Al$_2$Ir$_2$PtRh (P4mm) by LDA → conventional cell volume 81.42 Å³, number of formula units Z 1
Mg$_4$MnPt$_{15}$ (P4/mmm) by r²SCAN → volume of the unit cell 302.2 Å³, number of formula units Z 1, volume per atom 15.11 Å³
AlC$_2$STi$_4$ (P$\bar{6}$m2) by GGA-PBEsol → unit cell volume (Z = 1) 103.1 Å³
AgZn2AlSO3 (Cm) by GGA-PBEsol → cell volume V (16 atoms) 219.0 Å³